Simulation summary

MnTb$_2$SbO$_7$ (space group Imma, #74); r2SCAN+U; unit cell volume 539.4 Å³; number of atoms in the cell 44